First-principles data

- Ba$_2$CuTaO$_6$ in Fm-3m: r²SCAN vibrational entropy (50 K) 15 J/(mol K), vibrational entropy (100 K) 59 J/(mol K), vibrational entropy (200 K) 152 J/(mol K), vibrational entropy (298 K) 228 J/(mol K), vibrational entropy (600 K) 384 J/(mol K), vibrational entropy (1000 K) 507 J/(mol K)